{"formula": "monoclinic ZnSnF4", "sg": "C2/c", "xc": "r2SCAN", "total spin moment per formula unit [μB]": 0.00}
{"formula": "orthorhombic Pd3NiZn2", "sg": "Cmmm", "xc": "HSE06", "remark": "other calculations of this phase find no net moment", "total spin moment per formula unit [μB]": 1.06}
{"formula": "rhombohedral AuPO3", "sg": "R32", "xc": "PBE", "total spin moment per formula unit [μB]": 0.00}
{"formula": "tetragonal GdErV2O8", "sg": "I-4m2", "xc": "r2SCAN", "remark": "another spin order may be lower", "total spin moment per formula unit [μB]": 10.00}
{"formula": "orthorhombic K2NaBP2", "sg": "Immm", "xc": "r2SCAN+rVV10", "total spin moment per formula unit [μB]": 0.00}
{"formula": "Sr2MgTi3O9", "sg": "P4/mmm", "xc": "r2SCAN+rVV10", "total spin moment per formula unit [μB]": 0.00}
{"formula": "trigonal Zn4Zr3TiN8", "sg": "P3m1", "xc": "r2SCAN", "total spin moment per formula unit [μB]": 0.00}
{"formula": "monoclinic C5H10PN", "sg": "Pm", "xc": "r2SCAN+D4", "total spin moment per formula unit [μB]": 0.00}